DFT results

Compound, Symmetry, Case, Functional, Result, experiment
A15 Mo3Si, No. 223, -, optB86b-vdW, elastic constant C33 483 GPa; elastic constant C44 112 GPa; elastic constant C66 112 GPa, "C44 130 GPa (single crystal, nanoindentation)"
In1 Mg2 N4 P1, No. 31, -, r²SCAN shifted to the HSE06 gap, refractive index at long wavelengths 2.10; electronic permittivity 4.41; refractive index at 589 nm 2.16; birefringence at long wavelengths 0.097; birefringence at 589 nm 0.117; Abbe number 27, -
SrCaMnF6, P312, -, r²SCAN+U, elastic constant (C11) 114 GPa; elastic constant (C12) 62.7 GPa; elastic constant (C13) 54.8 GPa; elastic constant (C33) 60.6 GPa; elastic constant (C44) 37.1 GPa; elastic constant (C15) -1.2 GPa, -
B1 C1 Co1 Hf1, No. 129, -, r²SCAN + spin-orbit coupling, "orbital moments (spins along c, Co) 0.008 μB; orbital moments (spins along a, Co) 0.012 μB", -
Al1 Ba2 Nb1 O6, No. 26, -, r²SCAN, net moment 0.00 μB per atom, -
Sn5PbAs6, Cm, on the lattice of Sn5GeAs6, r²SCAN+D3(BJ), lowest optical phonon at the zone centre (negative if imaginary) 37.50 cm⁻¹, -
Ir3 Y4, No. 220, -, r²SCAN, volume 22.4 Å³ per atom, -
L21 Co2NbAl, -, -, r²SCAN, volume 13.1 Å³ per atom, -